{"compound": "cubic Ba2VMoO6", "space_group": "Fm-3m", "method": "r2SCAN", "total spin moment per formula unit [μB]": 0.00}